| compound | symmetry | system | functional | remark | result |
|---|---|---|---|---|---|
| CsMnIO6 | P312 | - | r2SCAN meta-GGA | - | principal component of the electric field gradient at the oxygen site 12.2 ×10²¹ V/m²; EFG asymmetry parameter η at the O site 0.72; unsigned quadrupole coupling constant (QCC) of O 7.58 MHz; highest NQR transition frequency for O 2.10 MHz |
| AgAu6 | R-3 | - | r2SCAN meta-GGA | - | imaginary dielectric function ε_2 (interband only) at 0.5 eV 48; imaginary dielectric function ε_2 (interband only) at 0.75 eV 11; imaginary dielectric function ε_2 (interband only) at 1 eV 4.4; imaginary dielectric function ε_2 (interband only) at 1.25 eV 2.2; imaginary dielectric function ε_2 (interband only) at 1.5 eV 1.3; imaginary dielectric function ε_2 (interband only) at 2 eV 3.1 |
| wolframite-type indium orthovanadate | - | Al substitutional on In, 1 out of 4 | HSE06 hybrid DFT | doubtful: it includes the strain energy of another functional's geometry | substitution energy E_sub -2.91 eV |
| cubic K₂PdCl₆ (100)/orthorhombic BeSiN₂ (010) stack | - | - | r2SCAN+rVV10 | - | work of interfacial separation 0.369 J/m^2; shortest nearest-neighbor distance across the interface 2.29 angstrom; interfacial dipole -1.61 eV |
| V₂Mo₄Ge₃C₃ | C2/c | - | r2SCAN meta-GGA | - | mean V Bader volume 8.9 Å3; mean Mo Bader volume 13.1 Å3; mean Ge Bader volume 17.6 Å3; mean C Bader volume 9.9 Å3 |
| Sc₅Au₄Al | P4/mmm | - | r2SCAN meta-GGA | - | principal component of the electric field gradient at the aluminum site -0.36 ×10²¹ V/m²; EFG asymmetry parameter η at the Al site 0.00; unsigned quadrupole coupling constant (QCC) of Al 1.26 MHz; highest NQR transition frequency for Al 0.379 MHz |
| RbCuMnSe₂ | I4̄m2 | - | r2SCAN shifted to the HSE06 gap | - | theoretical optical absorption onset relative to E_g 0.13 eV; photon energy at which the direct absorption coefficient reaches 10 μm⁻¹ 3.16 eV; linear absorption coefficient (direct transitions, 589 nm) 0.00 per μm; ideal solar cell efficiency for a 0.5 μm thick absorber with direct absorption only 8.7 % |
| ordered Al₀.₂₅In₀.₂₅Ga₀.₅As₀.₇₅Sb₀.₂₅ | Amm2 | - | PET-MAD-S 1.6 (machine-learned potential) | - | atomic volume 25.7 Å^3/atom |
| ordered SrSn₀.₂₅Si₀.₇₅ | Pmm2 | - | r2SCAN meta-GGA | - | Fermi-level density of states 0.32 per eV per atom |
| In₄Ga₂Se₅S | P3m1 | +1.2% axial strain in the [11̄00] direction | PET-MAD-S 1.6+D3(BJ) (machine-learned potential) | - | total energy per atom referenced to zero strain 0.836 meV atom⁻¹; longitudinal stress in uniaxial tension (+) or compression (−) 0.814 GPa |
| α-In₂Se₃ monolayer (tetrahedral In down) supported on RuAl (110) | - | - | r2SCAN+rVV10 | the sheet didn't stay whole | rigid work of separation 2.957 J/m^2; vertical separation d_z at the interface 2.129 angstrom; WF of the contact 4.829 eV; vacuum-level shift ΔE_vac upon sheet adsorption 0.310 eV |
| AlMo3N5 | P2/c | - | r2SCAN meta-GGA | - | crystal density 6.99 g/cm3; E_hull (compound itself excluded from the hull) 16 meV atom⁻¹; E_coh 5.72 eV per atom; density of states at the Fermi energy 0.07 per eV per atom |
| Ag₂Bi₂US₆ | C2/m | - | r2SCAN+rVV10 | - | U spin moment magnitude (with SOC) 1.78 μ_B |
| Ir₂CuZn | P4mm | - | r2SCAN+rVV10 | - | lowest q = 0 optical phonon frequency ν_opt (minus sign if imaginary) 114.1 cm⁻¹ |
| RbKSrH4 | I4mm | - | r2SCAN+rVV10 | - | m_h* (ab plane) 4.6 m0; c-axis hole mass m_h,c 1.5 m0 |
| Ti₂GaO | R3m | - | DFT (PBEsol) | - | atomic volume 12.5 Å^3/atom |